Within DFT (r2SCAN), Zr3RhCu2 (Cmmm, No. 65) is found to have an energy above the hull (EAH) of 57 meV per atom, a crystal binding energy relative to isolated atoms of 5.40 eV per atom, a DOS(E_F) of 0.91 per eV per atom, a bare Sommerfeld coefficient of 12.84 mJ/(mol K²) and a ρ_calc of 8.01 g/cm^3.
Within DFT (r2SCAN), ScAg2Zn (I-4m2, No. 119) is found to have an energy above the hull (EAH) of 81 meV per atom, a crystal binding energy relative to isolated atoms of 3.01 eV per atom, a DOS(E_F) of 0.48 per eV per atom, a bare Sommerfeld coefficient of 4.48 mJ/(mol K²) and a ρ_calc of 7.75 g/cm^3.